- Cr2MoO9 (space group Cmmm, orthorhombic): GGA-PBE cell volume V 328.7 Å³, number of atoms in the cell 24, volume per atom 13.70 Å³
- ScRh3Ge (space group P4/nmm, tetragonal): r²SCAN cell volume V (Z = 2) 156.9 Å³, volume per atom 15.69 Å³
- Ta3O2 (space group Aem2): r²SCAN+rVV10 unit cell volume (Z = 8) 564.0 Å³, volume per atom 14.10 Å³
- B4 magnesium selenide: GGA-PBE cell volume 107.7 Å³, number of formula units Z 2, volume per atom 26.93 Å³
- AcFe4Al8 (space group I4/mmm, tetragonal): r²SCAN unit-cell volume (26 atoms) 409.8 Å³
- CsK2As (space group Fm-3m, cubic): LDA unit cell volume (16 atoms) 510.6 Å³
- ScTiB4 (space group P6/mmm, hexagonal): r²SCAN unit-cell volume (6 atoms) 55.44 Å³
- Cd2Sn3O8 (space group C2/m): r²SCAN volume of the conventional unit cell 355.6 Å³, number of atoms in the cell 26